Calculated properties

Pd5As (C2/m) by DFT-r2SCAN -> principal component of the electric field gradient at the arsenic site 3.03 ×10²¹ V/m², arsenic electric field gradient (EFG) asymmetry parameter 0.65, As quadrupolar coupling constant C_Q (absolute value) 22.8 MHz, highest ν_NQR(As) 12.2 MHz